Simulation summary

With DFT-r2SCAN, we obtain for AlSr₂ [I4/mmm] a mean Bader charge (Sr) of 1.07 e and a mean Bader charge (Al) of -2.13 e.
With DFT-r2SCAN, we obtain for AlCo₂Er₂ [Immm] a mean Bader charge (Er) of 1.37 e, a mean Bader charge (Co) of -1.57 e and a mean Bader charge (Al) of 0.40 e.
With r2SCAN+rVV10, we obtain for K2Ti(OH)6 [R-3] a mean Bader charge (K) of 0.86 e, a mean Bader charge (Ti) of 2.42 e, a mean Bader charge (O) of -1.25 e and a mean Bader charge (H) of 0.56 e.
Calculations on TaHfB₂ [Amm2] with DFT-r2SCAN yield a mean Bader charge (Hf) of 1.50 e, a mean Bader charge (Ta) of 0.90 e and a mean Bader charge (B) of -1.20 e.
With DFT-r2SCAN, we obtain for V₂ZrO₇ [Pa-3] a mean Bader charge (Zr) of 2.78 e, a mean Bader charge (V) of 2.33 e and a mean Bader charge (O) of -1.06 e.
Calculations on Ag₂PdCa₆ [Immm] with DFT-r2SCAN yield a mean Bader charge (Ca) of 1.12 e, a mean Bader charge (Pd) of -2.58 e and a mean Bader charge (Ag) of -2.09 e.
Calculations on YbFePoO6 [P-31c] with r2SCAN+U yield a mean Bader charge (Yb) of 2.26 e, a mean Bader charge (Fe) of 1.94 e, a mean Bader charge (Po) of 3.01 e and a mean Bader charge (O) of -1.20 e.
With DFT-r2SCAN, we obtain for CrCo2Zn2 [I4/mmm] a mean Bader charge (Cr) of 0.68 e, a mean Bader charge (Co) of -0.39 e and a mean Bader charge (Zn) of 0.05 e.
Calculations on Ti₂Ba₃O₇ [Fmm2] with DFT-r2SCAN yield a mean Bader charge (Ba) of 1.56 e, a mean Bader charge (Ti) of 2.29 e and a mean Bader charge (O) of -1.32 e.
With DFT-r2SCAN, we obtain for Al₃MnLa₂ [R-3m] a mean Bader charge (La) of 1.08 e, a mean Bader charge (Mn) of -0.35 e and a mean Bader charge (Al) of -0.60 e.
Calculations on Fr2NaAlSb2 [Ibam] with r2SCAN+rVV10 yield a mean Bader charge (Fr) of 0.68 e, a mean Bader charge (Na) of 0.79 e, a mean Bader charge (Al) of 1.59 e and a mean Bader charge (Sb) of -1.87 e.
With DFT-r2SCAN, we obtain for WSnSrO₆ [P-31c] a mean Bader charge (Sr) of 1.72 e, a mean Bader charge (Sn) of 2.59 e, a mean Bader charge (W) of 3.15 e and a mean Bader charge (O) of -1.24 e.
With DFT-r2SCAN, we obtain for Cr4SbSe8 [R-3m] a mean Bader charge (Cr) of 1.23 e, a mean Bader charge (Sb) of 1.18 e and a mean Bader charge (Se) of -0.76 e.
With DFT-r2SCAN, we obtain for AlZn₂Ag₅ [Pbam] a mean Bader charge (Ag) of -0.35 e, a mean Bader charge (Zn) of 0.29 e and a mean Bader charge (Al) of 1.18 e.
Calculations on C19H12F6O [Pc] with r2SCAN+rVV10 yield a mean Bader charge (C) of 0.23 e, a mean Bader charge (H) of 0.08 e, a mean Bader charge (O) of -1.18 e and a mean Bader charge (F) of -0.68 e.
Calculations on InIrGe [Pnma] with DFT-r2SCAN yield a mean Bader charge (Ir) of -1.16 e, a mean Bader charge (In) of 0.76 e and a mean Bader charge (Ge) of 0.40 e.
With DFT-r2SCAN, we obtain for Sc3Pt3Al8 [C2/m] a mean Bader charge (Sc) of 1.53 e, a mean Bader charge (Pt) of -3.83 e and a mean Bader charge (Al) of 0.86 e.
Calculations on Ni₇Sc [Fm-3m] with DFT-r2SCAN yield a mean Bader charge (Sc) of 1.44 e and a mean Bader charge (Ni) of -0.21 e.
With DFT-r2SCAN, we obtain for AgCd3Hf3F20 [P63/m] a mean Bader charge (Ag) of 1.33 e, a mean Bader charge (Cd) of 1.57 e, a mean Bader charge (Hf) of 2.94 e and a mean Bader charge (F) of -0.74 e.
With DFT-r2SCAN, we obtain for PdCa₂Ge [P2₁/m] a mean Bader charge (Ca) of 1.36 e, a mean Bader charge (Pd) of -1.34 e and a mean Bader charge (Ge) of -1.38 e.
With r2SCAN+U, we obtain for AlNiLiF₆ [P4₂nm] a mean Bader charge (Li) of 0.92 e, a mean Bader charge (Ni) of 1.52 e, a mean Bader charge (Al) of 2.64 e and a mean Bader charge (F) of -0.85 e.
Calculations on GaPdCe [Pnma] with DFT-r2SCAN yield a mean Bader charge (Ce) of 1.40 e, a mean Bader charge (Pd) of -1.17 e and a mean Bader charge (Ga) of -0.23 e.
With r2SCAN+rVV10, we obtain for Cd₅Rb₂As₄ [Cmcm] a mean Bader charge (Rb) of 0.77 e, a mean Bader charge (Cd) of 0.49 e and a mean Bader charge (As) of -0.99 e.
With r2SCAN+rVV10, we obtain for Rb3Y3TiS8 [R-3m] a mean Bader charge (Rb) of 0.81 e, a mean Bader charge (Y) of 2.03 e, a mean Bader charge (Ti) of 1.93 e and a mean Bader charge (S) of -1.31 e.